{"formula": "LiCaPuF8", "sg": "C2", "xc": "r²SCAN+U", "other spins edge below the valence band top [eV]": 0.34, "other spins edge above the conduction band bottom [eV]": 0.98}
{"formula": "NpF3", "sg": "P63/mmc, hexagonal", "xc": "r²SCAN+U", "other spins edge below the valence band top [eV]": 4.13, "other spins edge above the conduction band bottom [eV]": 0.87}
{"formula": "Y2CrVO8", "sg": "F222, orthorhombic", "xc": "r²SCAN+U", "other spins edge below the valence band top [eV]": 2.03, "other spins edge above the conduction band bottom [eV]": 0.69}
{"formula": "LiEu2(CN2)I3", "sg": "Fd-3m, cubic", "xc": "DFT-r2SCAN", "other spins edge below the valence band top [eV]": 2.80, "other spins edge above the conduction band bottom [eV]": 0.54}
{"formula": "NaAc2WO6", "sg": "R-3, rhombohedral", "xc": "r²SCAN+U", "other spins edge below the valence band top [eV]": 2.35, "other spins edge above the conduction band bottom [eV]": 0.37}
{"formula": "Rb3Sr2US6", "sg": "C2/m", "xc": "r²SCAN+rVV10", "other spins edge below the valence band top [eV]": 0.62, "other spins edge above the conduction band bottom [eV]": 0.44}
{"formula": "C13H11CuNO4", "sg": "Cc", "xc": "r²SCAN+rVV10", "other spins edge below the valence band top [eV]": 0.09, "other spins edge above the conduction band bottom [eV]": 0.39}
{"formula": "Rb3MnCl7", "sg": "P4/mbm", "xc": "r²SCAN+U+rVV10", "other spins edge below the valence band top [eV]": 0.02, "other spins edge above the conduction band bottom [eV]": 1.75}
{"formula": "Ba2InF8", "sg": "P-1, triclinic", "xc": "DFT-r2SCAN", "other spins edge below the valence band top [eV]": 0.01, "other spins edge above the conduction band bottom [eV]": 4.64}
{"formula": "KPuVO5", "sg": "C2/c", "xc": "r²SCAN+U", "other spins edge below the valence band top [eV]": 1.29, "other spins edge above the conduction band bottom [eV]": 0.92}